First-principles data

Task: estimate the DFT-r2SCAN result for HfMgN2 (I4_1/amd, No. 141) (temp. 600 K).
Answer: intragrain lattice thermal conductivity along a for a grain size of 100 nm 3.9 W/mK, grain-interior phonon thermal conductivity parallel to b at 100 nm grain size 3.9 W/mK and lattice thermal conductivity along the c axis within a single 100 nm grain 3.3 W/mK

Q: What does DFT-r2SCAN give for tantalum mononitride (I4_1md, No. 109) (temp. 300 K)?
A: The intragrain lattice thermal conductivity along a for a grain size of 100 nm is 88 W/mK, the grain-interior phonon thermal conductivity parallel to b at 100 nm grain size is 88 W/mK and the lattice thermal conductivity along the c axis within a single 100 nm grain is 47 W/mK.

Task: estimate the r2SCAN+U result for B2CoCrO6 (R-3, No. 148) (temp. 300 K).
Answer: intragrain lattice thermal conductivity along a for a grain size of 100 nm 26 W/mK, grain-interior phonon thermal conductivity parallel to b at 100 nm grain size 26 W/mK and lattice thermal conductivity along the c axis within a single 100 nm grain 24 W/mK

Task: estimate the r2SCAN+U result for F6Mg2Ni (P4_2/mnm, No. 136) (temp. 600 K).
Answer: intragrain lattice thermal conductivity along a for a grain size of 100 nm 5.2 W/mK, grain-interior phonon thermal conductivity parallel to b at 100 nm grain size 5.2 W/mK and lattice thermal conductivity along the c axis within a single 100 nm grain 6.9 W/mK

Task: estimate the DFT-r2SCAN result for olivine-type magnesium thioaluminate (temp. 600 K).
Answer: intragrain lattice thermal conductivity along a for a grain size of 100 nm 1.6 W/mK, grain-interior phonon thermal conductivity parallel to b at 100 nm grain size 2.5 W/mK and lattice thermal conductivity along the c axis within a single 100 nm grain 3.0 W/mK

Task: estimate the DFT-r2SCAN result for BaCu2O4Sr (Amm2, No. 38) (temp. 300 K).
Answer: intragrain lattice thermal conductivity along a for a grain size of 100 nm 4.0 W/mK, grain-interior phonon thermal conductivity parallel to b at 100 nm grain size 2.1 W/mK and lattice thermal conductivity along the c axis within a single 100 nm grain 2.1 W/mK

Q: What does DFT-r2SCAN give for BiO7Y3 (P-1, No. 2) (temp. 300 K)?
A: The intragrain lattice thermal conductivity along a for a grain size of 100 nm is 2.2 W/mK, the grain-interior phonon thermal conductivity parallel to b at 100 nm grain size is 2.2 W/mK and the lattice thermal conductivity along the c axis within a single 100 nm grain is 2.5 W/mK.

Q: What does DFT-r2SCAN give for Nb4Co5Bi5 (I-4) (at 300 K)?
A: The intragrain lattice thermal conductivity along a for a grain size of 100 nm is 3.4 W/mK, the grain-interior phonon thermal conductivity parallel to b at 100 nm grain size is 3.4 W/mK and the lattice thermal conductivity along the c axis within a single 100 nm grain is 4.5 W/mK.

Q: What does DFT-r2SCAN give for Li2Si2O5 (Pbcn) (at 300 K)?
A: The intragrain lattice thermal conductivity along a for a grain size of 100 nm is 5.0 W/mK, the grain-interior phonon thermal conductivity parallel to b at 100 nm grain size is 6.4 W/mK and the lattice thermal conductivity along the c axis within a single 100 nm grain is 4.4 W/mK.

Q: What does r2SCAN+U give for F6LiMnV (P321, No. 150) (temp. 300 K)?
A: The intragrain lattice thermal conductivity along a for a grain size of 100 nm is 2.5 W/mK, the grain-interior phonon thermal conductivity parallel to b at 100 nm grain size is 2.5 W/mK and the lattice thermal conductivity along the c axis within a single 100 nm grain is 3.1 W/mK.

Q: What does DFT-r2SCAN give for Sr3(BO3)P (P63/mmc) (at 600 K)?
A: The intragrain lattice thermal conductivity along a for a grain size of 100 nm is 1.4 W/mK, the grain-interior phonon thermal conductivity parallel to b at 100 nm grain size is 1.4 W/mK and the lattice thermal conductivity along the c axis within a single 100 nm grain is 1.1 W/mK.

Task: estimate the r2SCAN+rVV10 result for BaY2S4 (Cmcm) (at 300 K).
Answer: intragrain lattice thermal conductivity along a for a grain size of 100 nm 3.4 W/mK, grain-interior phonon thermal conductivity parallel to b at 100 nm grain size 1.6 W/mK and lattice thermal conductivity along the c axis within a single 100 nm grain 1.7 W/mK

Q: What does r2SCAN+U give for AlCrGa2O6 (R3, No. 146) (temp. 600 K)?
A: The intragrain lattice thermal conductivity along a for a grain size of 100 nm is 4.9 W/mK, the grain-interior phonon thermal conductivity parallel to b at 100 nm grain size is 4.9 W/mK and the lattice thermal conductivity along the c axis within a single 100 nm grain is 5.2 W/mK.

Q: What does r2SCAN+U give for beta-cobalt(II) sulfate (temp. 300 K)?
A: The intragrain lattice thermal conductivity along a for a grain size of 100 nm is 2.6 W/mK, the grain-interior phonon thermal conductivity parallel to b at 100 nm grain size is 2.4 W/mK and the lattice thermal conductivity along the c axis within a single 100 nm grain is 2.1 W/mK.

Task: estimate the r2SCAN+U result for cobalt metastannate (R-3, No. 148) (temp. 300 K).
Answer: intragrain lattice thermal conductivity along a for a grain size of 100 nm 6.3 W/mK, grain-interior phonon thermal conductivity parallel to b at 100 nm grain size 6.3 W/mK and lattice thermal conductivity along the c axis within a single 100 nm grain 5.2 W/mK

Q: What does r2SCAN+rVV10 give for CrS6Ti2 (C2/m, No. 12) (temp. 600 K) (remark: metallic, and in good metals electrons carry most of the heat; the lattice part leaves out scattering by electrons, so may be too high)?
A: The intragrain lattice thermal conductivity along a for a grain size of 100 nm is 2.3 W/mK, the grain-interior phonon thermal conductivity parallel to b at 100 nm grain size is 5.2 W/mK and the lattice thermal conductivity along the c axis within a single 100 nm grain is 1.9 W/mK.

Task: estimate the r2SCAN+rVV10 result for Cd4HgTe5 (R3m, No. 160) (temp. 300 K).
Answer: intragrain lattice thermal conductivity along a for a grain size of 100 nm 1.2 W/mK, grain-interior phonon thermal conductivity parallel to b at 100 nm grain size 1.2 W/mK and lattice thermal conductivity along the c axis within a single 100 nm grain 0.61 W/mK

Task: estimate the DFT-r2SCAN result for Ca3Cr3N5 (P-1, No. 2) (temp. 300 K).
Answer: intragrain lattice thermal conductivity along a for a grain size of 100 nm 2.5 W/mK, grain-interior phonon thermal conductivity parallel to b at 100 nm grain size 2.2 W/mK and lattice thermal conductivity along the c axis within a single 100 nm grain 2.5 W/mK

Task: estimate the DFT-r2SCAN result for B2CaHfO6 (R-3, No. 148) (temp. 600 K).
Answer: intragrain lattice thermal conductivity along a for a grain size of 100 nm 3.2 W/mK, grain-interior phonon thermal conductivity parallel to b at 100 nm grain size 3.2 W/mK and lattice thermal conductivity along the c axis within a single 100 nm grain 1.7 W/mK

Task: estimate the DFT-r2SCAN result for NaCrSe2 (R-3m) (at 600 K).
Answer: intragrain lattice thermal conductivity along a for a grain size of 100 nm 3.6 W/mK, grain-interior phonon thermal conductivity parallel to b at 100 nm grain size 3.6 W/mK and lattice thermal conductivity along the c axis within a single 100 nm grain 1.2 W/mK

Task: estimate the DFT-r2SCAN result for BiGeSbO6 (P-31c) (at 600 K).
Answer: intragrain lattice thermal conductivity along a for a grain size of 100 nm 3.1 W/mK, grain-interior phonon thermal conductivity parallel to b at 100 nm grain size 3.1 W/mK and lattice thermal conductivity along the c axis within a single 100 nm grain 2.3 W/mK

Q: What does DFT-r2SCAN give for CaMgIn4S8 (R3m) (at 600 K)?
A: The intragrain lattice thermal conductivity along a for a grain size of 100 nm is 0.90 W/mK, the grain-interior phonon thermal conductivity parallel to b at 100 nm grain size is 0.90 W/mK and the lattice thermal conductivity along the c axis within a single 100 nm grain is 0.85 W/mK.

Q: What does r2SCAN+rVV10 give for Al2SiTe (I-42d, No. 122) (temp. 600 K)?
A: The intragrain lattice thermal conductivity along a for a grain size of 100 nm is 3.8 W/mK, the grain-interior phonon thermal conductivity parallel to b at 100 nm grain size is 3.8 W/mK and the lattice thermal conductivity along the c axis within a single 100 nm grain is 3.3 W/mK.

Q: What does r2SCAN+U give for As2BaNi2O8 (R-3, No. 148) (temp. 600 K)?
A: The intragrain lattice thermal conductivity along a for a grain size of 100 nm is 2.2 W/mK, the grain-interior phonon thermal conductivity parallel to b at 100 nm grain size is 2.2 W/mK and the lattice thermal conductivity along the c axis within a single 100 nm grain is 0.94 W/mK.

Task: estimate the DFT-r2SCAN result for plattnerite (lead(IV) oxide) (temp. 300 K).
Answer: intragrain lattice thermal conductivity along a for a grain size of 100 nm 8.3 W/mK, grain-interior phonon thermal conductivity parallel to b at 100 nm grain size 8.3 W/mK and lattice thermal conductivity along the c axis within a single 100 nm grain 10 W/mK

Task: estimate the DFT-r2SCAN result for AlVO4 (P-1) (at 600 K).
Answer: intragrain lattice thermal conductivity along a for a grain size of 100 nm 3.6 W/mK, grain-interior phonon thermal conductivity parallel to b at 100 nm grain size 3.3 W/mK and lattice thermal conductivity along the c axis within a single 100 nm grain 2.9 W/mK

Task: estimate the DFT-r2SCAN result for B2CaS4 (Pbcn, No. 60) (temp. 300 K).
Answer: intragrain lattice thermal conductivity along a for a grain size of 100 nm 0.77 W/mK

Q: What does DFT-r2SCAN give for Ba3Cu2O5 (Immm) (at 300 K)?
A: The intragrain lattice thermal conductivity along a for a grain size of 100 nm is 3.2 W/mK, the grain-interior phonon thermal conductivity parallel to b at 100 nm grain size is 3.7 W/mK and the lattice thermal conductivity along the c axis within a single 100 nm grain is 2.2 W/mK.

Q: What does DFT-r2SCAN give for Ba2CuGaS4 (P2_1/m, No. 11) (temp. 300 K)?
A: The intragrain lattice thermal conductivity along a for a grain size of 100 nm is 0.59 W/mK, the grain-interior phonon thermal conductivity parallel to b at 100 nm grain size is 0.60 W/mK and the lattice thermal conductivity along the c axis within a single 100 nm grain is 0.89 W/mK.

Task: estimate the r2SCAN+U result for Ba3Mn2O9Sc (P6_3/mmc, No. 194) (temp. 600 K).
Answer: intragrain lattice thermal conductivity along a for a grain size of 100 nm 1.6 W/mK, grain-interior phonon thermal conductivity parallel to b at 100 nm grain size 1.6 W/mK and lattice thermal conductivity along the c axis within a single 100 nm grain 1.9 W/mK

Q: What does DFT-r2SCAN give for MgO6Ru2 (P-31m, No. 162) (temp. 300 K)?
A: The intragrain lattice thermal conductivity along a for a grain size of 100 nm is 4.3 W/mK, the grain-interior phonon thermal conductivity parallel to b at 100 nm grain size is 4.3 W/mK and the lattice thermal conductivity along the c axis within a single 100 nm grain is 2.6 W/mK.

Task: estimate the DFT-r2SCAN result for BaLa2O7Sc2 (P4_2/mnm, No. 136) (temp. 600 K).
Answer: intragrain lattice thermal conductivity along a for a grain size of 100 nm 1.9 W/mK, grain-interior phonon thermal conductivity parallel to b at 100 nm grain size 1.9 W/mK and lattice thermal conductivity along the c axis within a single 100 nm grain 1.8 W/mK